DFT results

When electrons in Sb8Se9S3 in P-1 is calculated with r2SCAN+SOC (remark: The undoped crystal's own electrons and holes change the coefficient by 10 μV/K or more up to 10¹⁸ per cm³ at 900 K, and the second set's often at heavier doping and lower temperature too. Those values hang on the gap, and on giving electrons and holes the same relaxation time. r2SCAN usually makes a gap too narrow. In the DFT code and without spin-orbit coupling, HSE06 gives these bands a gap of 1.48 eV), the highest power factor over relaxation time (300 K) is 8.7 ×10¹⁰ W/(m K² s), the highest power factor over relaxation time (600 K) is 18 ×10¹⁰ W/(m K² s) and the highest power factor over relaxation time (900 K) is 25 ×10¹⁰ W/(m K² s).
We ran r2SCAN+SOC on conduction-band electrons in rhombohedral CuGeAsS in R3m (remark: The undoped crystal's own electrons and holes change the coefficient by 10 μV/K or more up to 10¹⁹ per cm³ at 300 K, up to 10²⁰ at 600 K and up to 10²⁰ at 900 K, and the second set's often at heavier doping and lower temperature too. Those values hang on the overlap, and on giving electrons and holes the same relaxation time. r2SCAN can close a real gap. HSE06 gives these bands a gap of 0.40 eV) and found that its highest power factor over relaxation time (with a coefficient of at least 100 microvolt per K, 300 K) is 10 ×10¹⁰ W/(m K² s), its highest power factor over relaxation time (with a coefficient of at least 100 microvolt per K, 600 K) is 30 ×10¹⁰ W/(m K² s) and its highest power factor over relaxation time (with a coefficient of at least 100 microvolt per K, 900 K) is 58 ×10¹⁰ W/(m K² s).
We ran HSE06+SOC on electrons in Pd(SO4)2 in C2/m and found that its highest power factor over relaxation time (300 K) is 6.7 ×10¹⁰ W/(m K² s), its highest power factor over relaxation time (600 K) is 12 ×10¹⁰ W/(m K² s) and its highest power factor over relaxation time (900 K) is 13 ×10¹⁰ W/(m K² s).
We ran HSE06+SOC on conduction-band electrons in orthorhombic WO2Cl2 in Pmc21 and found that its highest power factor over relaxation time (300 K) is 7.7 ×10¹⁰ W/(m K² s), its highest power factor over relaxation time (600 K) is 15 ×10¹⁰ W/(m K² s) and its highest power factor over relaxation time (900 K) is 22 ×10¹⁰ W/(m K² s).
We ran HSE06+SOC on conduction-band electrons in rhombohedral Bi2Se2S in R-3m and found that its highest power factor over relaxation time (with a coefficient of at least 100 microvolt per K, 300 K) is 1.3 ×10¹⁰ W/(m K² s) and its highest power factor over relaxation time (with a coefficient of at least 100 microvolt per K, 600 K) is 5.2 ×10¹⁰ W/(m K² s).
When holes in LaSbO4 in P21/c is calculated with r2SCAN+SOC, the highest power factor over relaxation time (300 K) is 12 ×10¹⁰ W/(m K² s), the highest power factor over relaxation time (600 K) is 22 ×10¹⁰ W/(m K² s) and the highest power factor over relaxation time (900 K) is 23 ×10¹⁰ W/(m K² s).
We ran r2SCAN+SOC on holes in MgB12C2 in Imma and found that its highest power factor over relaxation time (with a coefficient of at least 100 microvolt per K, 300 K) is 19 ×10¹⁰ W/(m K² s).
We ran r2SCAN+SOC on hole transport in rhombohedral SrHgO2 in R-3m and found that its highest power factor over relaxation time (300 K) is 17 ×10¹⁰ W/(m K² s), its highest power factor over relaxation time (600 K) is 48 ×10¹⁰ W/(m K² s) and its highest power factor over relaxation time (900 K) is 68 ×10¹⁰ W/(m K² s).